Computed values

ordered Ba<sub>0.5</sub>Sr<sub>0.5</sub>Mg<sub>2</sub> [F-43m, No. 216] / r²SCAN / energy above hull 8 meV/atom / cohesive energy 1.87 eV/atom / states at Fermi level 0.97 per eV per atom / unenhanced Sommerfeld coefficient 6.84 mJ/(mol K²) / density 2.72 g/cm³
SnZnMgO<sub>4</sub> [Imma, No. 74] / r²SCAN / isochoric heat capacity (50 K) 14.7 J/(mol K) / isochoric heat capacity (100 K) 45.5 J/(mol K) / isochoric heat capacity (200 K) 101.5 J/(mol K) / isochoric heat capacity (298 K) 132.3 J/(mol K) / isochoric heat capacity (600 K) 161.7 J/(mol K) / isochoric heat capacity (1000 K) 170.1 J/(mol K)